First-principles data

film of ZnAl$_{2}$S$_{4}$(111) on MgI$_{2}$(0001)
functional: r2SCAN+rVV10 with HSE06 band edges
valence offset (film less substrate): 1.51 eV
conduction offset (film less substrate): 0.78 eV